| compound | symmetry | system | functional | remark | result |
|---|---|---|---|---|---|
| ThFe4P12 | Im-3 | - | r2SCAN+SOC | The undoped crystal's own electrons and holes change the coefficient by 10 μV/K or more up to 10¹⁸ per cm³ at 900 K, and the second set's often at heavier doping and lower temperature too. Those values hang on the gap, and on giving electrons and holes the same relaxation time. r2SCAN usually makes a gap too narrow. HSE06 gives these bands a gap of 1.05 eV | undoped conductivity over relaxation time (600 K) 0.0051 ×10¹⁸ per Ω m s; undoped conductivity over relaxation time (900 K) 0.11 ×10¹⁸ per Ω m s |
| α-B | R-3m | B vacancy, site 18h at 0.14 0.86 0.14 | r2SCAN with HSE06 band edges | - | transition level above valence band (0/-1) 0.62 eV; transition level below conduction band (0/-1) 1.48 eV; transition level above valence band (-1/-2) 1.60 eV; transition level below conduction band (-1/-2) 0.50 eV |
| MgSnMoO6 | P42nm | - | r²SCAN | - | nearest neighbours (Mo–O) 1.89 Å; nearest neighbours (Sn–O) 2.05 Å; nearest neighbours (Mg–O) 2.08 Å |
| NaHgF3(11-20) surface | R3c | 5.9 Å thick film | r²SCAN | - | surface energy 0.3 J/m² |
| Mo2CoRh5 | Amm2 | - | r2SCAN+SOC | - | orbital moments (spins along b, Co) 0.063 μB; orbital moments (spins along a, Co) 0.066 μB |
| sodalite-type Ca4Al6WO16 | I-43m | - | r²SCAN | has imaginary modes; without LO-TO splitting | highest zone-center phonon 993 cm⁻¹ |
| Co2AgCu | R-3m | spins parallel | WC | - | calculated band gap 0.0 eV |
| PtPd2 | I4/mmm | - | PET-OMAD-S (machine-learned potential) | - | shear modulus (Hill average) 48.24 GPa; Young's modulus (Hill average) 135.1 GPa; elastic constant C11 320.0 GPa; elastic constant C12 154.8 GPa; elastic constant C13 204.0 GPa; elastic constant C33 259.1 GPa |